{"compound": "rhombohedral ZrV2Fe9", "space_group": "R-3m, #166", "method": "DFT-r2SCAN", "principal component of the electric field gradient at the zirconium site [×10²¹ V/m²]": 7.99, "electric field gradient asymmetry η at the zirconium nucleus": 0.00, "modulus of the zirconium nuclear quadrupole coupling e²Qq/h [MHz]": 34.0, "max. NQR freq. (Zr) [MHz]": 10.2, "principal component of the electric field gradient at the vanadium site [×10²¹ V/m²]": 1.10, "electric field gradient asymmetry η at the vanadium nucleus": 0.00}
{"compound": "monoclinic MgCdO2", "space_group": "Cm, #8", "system": "interstitial O (O_i), in the growth environment that most promotes this defect", "method": "r²SCAN with HSE06 band edges", "defect formation energy ΔHD,q (q = +1, EF = EV) [eV]": 1.69, "defect formation energy ΔHD,q (q = 0, EF = EV) [eV]": 2.40, "defect formation energy ΔHD,q (q = -1, EF = EV) [eV]": 5.06, "defect formation energy ΔHD,q (q = -2, EF = EV) [eV]": 7.87}
{"compound": "cubic W24Mo7Sb(210) slab", "space_group": "Fm-3m, #225", "method": "DFT-r2SCAN", "E_surf [J/m²]": 3.58}
{"compound": "Zr3Rh4Zn", "space_group": "R-3m", "method": "DFT-r2SCAN", "formation energy from the elements [eV/atom]": -0.80}
{"compound": "tetragonal IrPdGe4", "space_group": "P4/mmm, #123", "method": "DFT-HSE06", "calculated band gap [eV]": 0.00}
{"compound": "monoclinic Mg3WO6", "space_group": "P21/c, #14", "method": "DFT-r2SCAN", "⟨q_Bader⟩(Mg) [e]": 1.77, "⟨q_Bader⟩(W) [e]": 3.16, "⟨q_Bader⟩(O) [e]": -1.41}
{"compound": "monoclinic K2Li2NpO4", "space_group": "C2/m, #12", "method": "r²SCAN+U", "energy above the hull (EAH) [meV/atom]": 27, "ρ_calc [g/cm³]": 5.04}
{"compound": "non-crystalline Si0.58Al0.42OxNy (N/(N+O) = 0.47)", "method": "r²SCAN+rVV10", "remark": "a learned potential made the glass", "cv (harmonic, 100 K) [kJ/(kg K)]": 0.204, "cv (harmonic, 150 K) [kJ/(kg K)]": 0.364, "cv (harmonic, 200 K) [kJ/(kg K)]": 0.508, "cv (harmonic, 250 K) [kJ/(kg K)]": 0.632, "cv (harmonic, 300 K) [kJ/(kg K)]": 0.733, "cv (harmonic, 400 K) [kJ/(kg K)]": 0.883}
{"compound": "urusovite (CuAlO(AsO4))", "method": "DFT-r2SCAN", "mean-field ordering temperature [K]": 95, "Weiss temperature [K]": -82, "magnon bandwidth [meV]": 23, "speed of the fastest magnons [km s⁻¹]": 8.0}
{"compound": "orthorhombic CaTi2O4", "space_group": "Cmcm, #63", "system": "substitutional Mg impurity at the Ti site (Mg_Ti), on 1 of 12 sublattice sites", "method": "DFT-PBEsol", "substitution energy E_sub [eV]": -0.01}
{"compound": "tetragonal BaLa4Au5", "space_group": "P4/mmm, #123", "method": "DFT-r2SCAN", "Drude plasma frequency [eV]": 4.29, "rms band velocity at the Fermi level [×10⁵ m/s]": 5.08, "ρ0λ product [×10⁻¹⁶ Ω m²]": 14.4, "minimum plasma energy ħω_p [eV]": 3.32, "ħω_p (max) [eV]": 4.70, "ρ0λ along the best axis [×10⁻¹⁶ Ω m²]": 12.0}
{"compound": "monoclinic La3Y2Ir2", "space_group": "C2/m, #12", "method": "DFT-r2SCAN", "N(EF) with SOC [per eV per atom]": 0.82, "cohesion energy calculated with SO coupling [eV/atom]": 5.21}
{"compound": "zinc monoxide (ZnO)", "system": "H–Sn complex (H_i–Sn_Zn)", "method": "DFT-HSE06", "remark": "Sn_Zn–H_i(+3) is lower with its parts further apart", "metastable (3+/2+) CTL above the VBM [eV]": 2.02, "metastable (3+/2+) CTL below the CBM [eV]": 0.51}
{"compound": "monoclinic Rb3KZn2Sn2", "space_group": "Pm, #6", "method": "r²SCAN shifted to the HSE06 gap", "calculated onset–gap separation (E_onset − E_gap) [eV]": 0.23, "lowest photon energy with direct absorption coefficient α_dir ≥ 10 μm⁻¹ [eV]": 1.80, "α at 589 nm (direct transitions only) [per μm]": 38, "ideal PCE at 0.5 μm absorber thickness (direct transitions only) [%]": 20.5}
{"compound": "orthorhombic Pb8Se3Te5", "space_group": "Pmm2, #25", "system": "neutral missing Te atom (V_Te) (site 2 of 3), 32-site supercell, all Δμ = 0 relative to the elemental phases", "method": "DFT-PBEsol", "formation energy [eV]": 1.93}
{"compound": "TlSbF6", "space_group": "R-3m", "system": "+4.5% shear strain between [1-100] and [11-20]", "method": "DFT-r2SCAN", "average nearest-neighbor distance [angstrom]": 2.016}
{"compound": "B6P", "space_group": "R-3m", "method": "DFT-PBEsol", "formation energy from the elements [eV/atom]": -0.29, "experiment": "formation enthalpy = -0.19204 eV/atom (298 K, from white phosphorus; uncertainty up to 25 kcal/mol; assumed Debye temperature used, vapour equilibrium)"}
{"compound": "trigonal TaMo2N4", "space_group": "P-3m1, #164", "method": "DFT-r2SCAN", "formation energy from the elements [eV/atom]": -0.31}
{"compound": "monoclinic Sr2PdSn3", "space_group": "Cm, #8", "method": "DFT-r2SCAN", "interband part of Im ε(ω) at a photon energy of 3 eV": 13, "interband part of Im ε(ω) at a photon energy of 5 eV": 5.5}
{"compound": "monoclinic zirconium(IV) oxide", "space_group": "P21/c, #14", "system": "F–Sc complex (F_i–Sc_Zr)", "method": "PBE0", "remark": "Sc_Zr–F_i(0) can rearrange into a lower defect; the host may rearrange around Sc_Zr–F_i(0); Sc_Zr–F_i can rearrange into a lower defect", "metastable (0/-) CTL above the VBM [eV]": 1.86}
{"compound": "tetragonal LaCu2Zn4", "space_group": "I4/mmm, #139", "method": "DFT-r2SCAN", "λ_dip (reflectance) [nm]": 580, "reflectivity at the bottom of the spectral dip [%]": 58}
{"compound": "Ni2ZrGe", "space_group": "Pnma", "method": "DFT-r2SCAN", "area of the smallest commensurate cell on diamond(001) with at most 2% strain [Å²]": 63, "epitaxial strain on diamond(001) (best simple lattice match) [%]": 20.8}
{"compound": "cubic Rb2LiSbCl6", "space_group": "Fm-3m, #225", "method": "r²SCAN+rVV10", "mean Rb Bader volume [Å³]": 29.1, "mean Li Bader volume [Å³]": 3.5, "mean Sb Bader volume [Å³]": 17.6, "mean Cl Bader volume [Å³]": 32.1}
{"compound": "tetragonal calcium wolframate (CaWO4)", "space_group": "I41/amd, #141", "system": "(100) surface, film 11.0 angstroms in thickness", "method": "DFT-PBEsol", "surface ionization potential [eV]": 7.58}